Simulation summary

| compound | symmetry | functional | computed direct gap E$_{g}$,dir with spin-orbit coupling included [eV] |
|---|---|---|---|
| La2AgInTe5 | Cmc21 | r2SCAN+rVV10 | 0.74 |
| ZnScInTe3 | Cmcm | r2SCAN+rVV10 | 0.86 |
| SrYCuTeS$_{2}$ | #63 | r2SCAN+rVV10 | 0.95 |
| Mg4SnS6 | Cc | r2SCAN | 2.85 |
| TlAc(PO$_{4}$)$_{2}$ | #148 | r2SCAN | 3.49 |
| TlGeBrF$_{6}$ | #1 | r2SCAN | 1.41 |
| thallium calcium oxide (Tl$_{2}$CaO$_{4}$) | #63 | r2SCAN | 0.59 |
| SrAu$_{2}$(SO$_{4}$)$_{4}$ | #70 | r2SCAN | 2.33 |
| lanthanum copper tin sulfide (LaCuSnS$_{3}$) | #11 | r2SCAN | 1.85 |
| C$_{2}$H$_{8}$INS | #14 | r2SCAN+rVV10 | 4.27 |
| iridium silicide (Ir$_{3}$Si$_{5}$) | #14 | r2SCAN | 1.07 |
| RbCuSb$_{2}$Cl$_{8}$ | #2 | r2SCAN+rVV10 | 1.97 |
| Sr4PbCeO8 | #10 | r2SCAN | 2.26 |
| barium hafnium oxide (Ba$_{6}$HfO$_{8}$) | #225 | r2SCAN | 2.75 |